Calculated properties

chalcopyrite GaAlAs2 was studied in GFN1-xTB (tight binding), where its conventional cell volume (16 atoms) equals 365.1 Å³.

EuGe2-type CaSi2 was studied in r2SCAN meta-GGA, where its conventional cell volume equals 64.17 Å³ and its number of atoms in the cell equals 3.

Within HSE06 hybrid DFT, Cs2NaFeClF5 (I4mm) is found to have a conventional cell volume of 391.0 Å³, a number of formula units Z of 2 and a volume per atom of 19.55 Å³.

Within SCAN, SrBaAgBi (F-43m) is found to have a conventional cell volume (16 atoms) of 548.8 Å³ and a volume per atom of 34.30 Å³.

chalcopyrite AgInS2 was studied in GGA-PBE, where its conventional cell volume equals 403.6 Å³ and its number of atoms in the cell equals 16.

Within SevenNet-0 (machine-learned potential), MgSnCl6 (R-3) is found to have a conventional cell volume (hexagonal axes, Z = 3) of 607.3 Å³.

Co3Ga2 (P4/mmm) was studied in r2SCAN meta-GGA, where its conventional cell volume (Z = 2) equals 116.0 Å³.

MnCrO4 (Imma) was studied in r2SCAN+U, where its conventional cell volume (Z = 4) equals 268.8 Å³.

Within HSE06 hybrid DFT, CsRb2Au3SbAs (R3m) is found to have a conventional cell volume (hexagonal axes, Z = 3) of 812.0 Å³ and a volume per atom of 33.83 Å³.

HgZn3Se4 (Pmn21) was studied in HSEsol, where its conventional cell volume (16 atoms) equals 379.5 Å³ and its volume per atom equals 23.72 Å³.

Within r2SCAN meta-GGA, Pd8Ag (I4/mmm) is found to have a conventional cell volume of 273.2 Å³ and a number of formula units Z of 2.

tetragonal BiOBr (P4/nmm) was studied in HSE06+D3, where its conventional cell volume equals 119.8 Å³, its number of formula units Z equals 2 and its volume per atom equals 19.97 Å³.

Cd4Ag4Bi3Sb (I4mm) was studied in DFT-LDA, where its conventional cell volume equals 534.4 Å³ and its number of formula units Z equals 2.

Within r2SCAN meta-GGA, Mg6Ta2CdC (P-3m1) is found to have a conventional cell volume of 192.9 Å³ and a number of formula units Z of 1.

Within PET-OMat-S (machine-learned potential), B2 CsCl is found to have a conventional cell volume (2 atoms) of 74.54 Å³.

perovskite-type LaRh3B was studied in GGA-PBEsol, where its conventional cell volume (Z = 1) equals 75.35 Å³ and its volume per atom equals 15.07 Å³.

InSbO4 (Cmcm) was studied in mBEEF, where its conventional cell volume equals 357.5 Å³ and its number of formula units Z equals 4.

Within r2SCAN+U, Mg2InWO6 (P1) is found to have a conventional cell volume of 111.7 Å³, a number of formula units Z of 1 and a volume per atom of 11.17 Å³.

Zr3Te4 (R-3m) was studied in r2SCAN+rVV10, where its conventional cell volume (hexagonal axes) equals 565.9 Å³, its number of formula units Z equals 3 and its volume per atom equals 26.95 Å³.

RhCo3Ni4Al8 (P4/mmm) was studied in DFT-LDA, where its conventional cell volume equals 182.5 Å³ and its number of atoms in the cell equals 16.

Li4AgAuSb2 (P-4m2) was studied in r2SCAN meta-GGA, where its conventional cell volume (Z = 1) equals 142.8 Å³.

GeSi3 (P2/m) was studied in DFT-LDA, where its conventional cell volume equals 160.4 Å³, its number of formula units Z equals 2 and its volume per atom equals 20.05 Å³.

Within r2SCAN meta-GGA, SrY2S2F4 (I4/mmm) is found to have a conventional cell volume of 290.0 Å³, a number of formula units Z of 2 and a volume per atom of 16.11 Å³.

Within HSE06 hybrid DFT, titanite (CaTiSiO5) (C2/c) is found to have a conventional cell volume (32 atoms) of 368.3 Å³.

Within SevenNet-0+D3(BJ) (machine-learned potential), Ga4TeSe2S (P3m1) is found to have a conventional cell volume of 200.3 Å³ and a number of formula units Z of 1.

Na3TaS4 (I-42m) was studied in SevenNet-0 (machine-learned potential), where its conventional cell volume (16 atoms) equals 461.2 Å³ and its volume per atom equals 28.83 Å³.

Mg4Be3S6Se (R3m) was studied in SevenNet-0 (machine-learned potential), where its conventional cell volume (hexagonal axes, Z = 3) equals 824.6 Å³ and its volume per atom equals 19.63 Å³.

AlB3SbAs3 (R3m) was studied in GGA-PBEsol, where its conventional cell volume (hexagonal axes, Z = 3) equals 408.5 Å³.

Within r2SCAN+rVV10, La6Ge2BiTe3 (C2/m) is found to have a conventional cell volume of 802.1 Å³ and a number of formula units Z of 2.

SrPbTi2O6 (P4mm) was studied in GGA-PBEsol, where its conventional cell volume (Z = 1) equals 120.9 Å³.

Within r2SCAN+rVV10, Pt (Fm-3m) is found to have a conventional cell volume of 60.88 Å³, a number of atoms in the cell of 4 and a volume per atom of 15.22 Å³.

Within GGA-PBEsol, BaIr (R-3m) is found to have a conventional cell volume (hexagonal axes) of 433.8 Å³ and a number of atoms in the cell of 12.